Nb2SiTe4 [P21/c], vacant Si site, optimal growth conditions for forming the defect / r2SCAN+rVV10 with HSE06 band edges (remark: further charges may be stable) / defect formation enthalpy with the Fermi energy at midgap 1.10 eV